1. Y₂Ga₆As₃N₅ (Amm2): r2SCAN E_form -0.61 eV atom⁻¹
2. Y₄NiPd₃ (Pm): r2SCAN average volume per atom 21.7 Å³ per atom
3. amorphous HfZrLaOx (Hf:Zr:La = 73:20:7): r2SCAN+rVV10 (remark: a learned potential made the glass) density (d) 8.306 g/cm³, Young's modulus (Y) 139.977 GPa, average cation coordination 6.397, mean bond distance 2.143 Å, energy of formation from the elements -3.721 eV atom⁻¹
4. Mo₂Ru₂CoIrSi₆ (Fmm2): r2SCAN average volume per atom 15.1 Å³ per atom
5. CsZn₄Sb₃ (P4/mmm): HSE06 theoretical energy gap 0.00 eV
6. RbBrF₂ (R3̄m): r2SCAN + spin-orbit coupling spin-splitting energy ΔE (VB) 0.00 meV, k-linear spin-splitting coefficient of the valence band 0.00 eV Å, CB spin splitting 0.00 meV, conduction band spin splitting parameter αc 0.00 eV Å
7. CsPbAsBr₆ (P312): r2SCAN+rVV10 electron density-of-states effective mass 0.90 m₀, Nc at room temperature 2.2e+19 per cm³, energy difference between the first and second conduction bands 0.27 eV, hole effective mass 12 m₀, density of states effective mass of holes 15 m₀, effective density of states for holes at room temperature 1.5e+21 per cm³
8. AgAu₃Sn₂ (Cmcm): r2SCAN Vzz(Ag) -4.04 ×10²¹ V/m², silver electric field gradient (EFG) asymmetry parameter 0.89
9. In3GaSb4 (I-42m), +2% uniaxial strain along [110], other dimensions held: HSE06 theoretical energy gap 0.16 eV
10. thallium(I) triiodide (TlI₃) (Pnma): r2SCAN+rVV10 valence-band separation Ev1 − Ev2 0.00 eV
11. MgMnGaO4 (P4122): r2SCAN+U (remark: without LO-TO splitting) highest phonon wavenumber at q = 0 (without LO–TO splitting) 720 cm⁻¹
12. FeCr₂SnO₆ (R3): AM05 average DOS within approximately ±0.2 eV of the Fermi level 0.544 states/eV per atom, near-EF spin polarization 99.99 %, max. atomic spin moment ms 3.549 μB
13. Na₅Bi₆Te₁₂ (P3̄m1): r2SCAN+rVV10 theoretical density 6.42 g/cm³, energy above the convex hull of competing phases 27 meV/atom, cohesive energy 2.78 eV atom⁻¹, total DOS at the Fermi energy 0.25 per eV per atom
14. Rb₂SnO₂ (P2₁2₁2₁): r2SCAN (remark: signs depend on the cell's orientation) electronic contribution to the Pockels coefficient r63 -0.58 pm/V, electronic contribution to the Pockels coefficient r41 -0.59 pm/V, electronic contribution to the Pockels coefficient r52 -0.60 pm/V
15. Hg₂CdZnS₄ (I4̄2m), Li replacing Zn (Li_Zn): r2SCAN with HSE06 band edges transition level (−1/+1) above Ev 0.31 eV, transition level (−1/+1) below Ec 1.06 eV
16. 33R-SiC (R3m), +2.4% biaxial strain in the (10-10) plane: r2SCAN lattice constant c 85.06 Å, theoretical density 3.096 g/cm³, average nearest-neighbour interatomic distance 1.892 Å, smallest first-neighbour distance of silicon 1.891 Å, maximum first-shell bond length around silicon 1.934 Å, out-of-plane strain normal to (101̄0) -0.672 % [experiment: unstrained SiC (33R, R3m): a = 3.073, c = 82.94 Å; unstrained SiC (phase not stated): density = 3200 kg/m³, or 3.2 g/cm³ (filament)]